Simulation summary

| Crystal | Symmetry | Method | Result |
|---|---|---|---|
| Tl₅AsBr₈ | F4̄3m, cubic | r2SCAN+rVV10 | unit cell volume 2251 Å³; number of formula units Z 4 |
| Ti₄CO | P2/m, monoclinic | DFT-PBEsol | unit cell volume (Z = 1) 73.81 Å³; volume per atom 12.30 Å³ |
| Te | Pm3̄m, cubic | DFT-PBEsol | unit cell volume (1 atom) 31.34 Å³ |
| Li₂PbI₄ | C2/m, monoclinic | DFT-PBEsol | unit cell volume (14 atoms) 504.8 Å³ |
| famatinite Cu3SbS4 | I-42m | DFT-PBEsol | unit cell volume 304.0 Å³; number of formula units Z 2 |
| Hf₂SnSe₅Te | Cm, monoclinic | r2SCAN+D3(BJ) | unit cell volume 487.9 Å³; number of formula units Z 2; volume per atom 27.11 Å³ |
| RhPt4Au4 | I4/mmm | PET-OMat-S (machine-learned potential) | unit cell volume (18 atoms) 295.2 Å³ |
| Ag₄SbBi | F4̄3m, cubic | DFT (r2SCAN) | unit cell volume 509.6 Å³; number of atoms in the cell 24 |
| Se | P3₁21, trigonal | DFT (LDA) | unit cell volume (3 atoms) 69.26 Å³ |
| Cu₂Al₅ | R3̄m, rhombohedral | DFT (r2SCAN) | unit cell volume (hexagonal axes) 303.3 Å³; number of formula units Z 3; volume per atom 14.44 Å³ |
| AuTlSe₂ | I4̄m2, tetragonal | DFT-PBEsol | unit cell volume (Z = 2) 195.4 Å³; volume per atom 24.43 Å³ |
| ZnSnCl₆ | R3̄, rhombohedral | DFT (r2SCAN) | unit cell volume (hexagonal axes) 553.9 Å³; number of atoms in the cell 24 |
| MgZnO2 | Cmmm | PBE+D3(BJ) | unit cell volume 200.2 Å³; number of formula units Z 4 |
| hexagonal Rb₃Bi | P6₃/mmc, hexagonal | r2SCAN+rVV10 | unit cell volume (Z = 2) 402.0 Å³ |
| HgAl₂F₆ | Fd3̄m, cubic | r2SCAN+rVV10 | unit cell volume 919.4 Å³; number of formula units Z 8 |
| Hf₂BBi | P6̄m2, hexagonal | r2SCAN+rVV10 | unit cell volume 78.20 Å³; number of formula units Z 1 |